Computed values

Task: estimate the r2SCAN, with independent particles result for V2O (P4_2/mnm, No. 136).
Answer: 365 nm k value of the film 2.90 and film refractive index at 365 nm 2.73

Task: estimate the r2SCAN, with independent particles result for Sn3Pd4Sr2 (Cmce, No. 64).
Answer: 365 nm k value of the film 1.86 and film refractive index at 365 nm 1.79

Task: estimate the r2SCAN+U with the gap of HSE06, with independent particles result for Li3Cu2W4O16 (P1).
Answer: 365 nm k value of the film 0.36 and film refractive index at 365 nm 2.24

Q: What does r2SCAN, with independent particles give for LaRu3B2 (P6/mmm)?
A: The 365 nm k value of the film is 2.80 and the film refractive index at 365 nm is 3.25.

Task: estimate the r2SCAN with the gap of HSE06, with independent particles result for ZnMgSrSb2 (P3m1, No. 156).
Answer: 365 nm k value of the film 2.32 and film refractive index at 365 nm 4.09

Task: estimate the r2SCAN+U with the gap of HSE06, with independent particles result for Rh2WO6 (P321).
Answer: 365 nm k value of the film 1.29 and film refractive index at 365 nm 3.46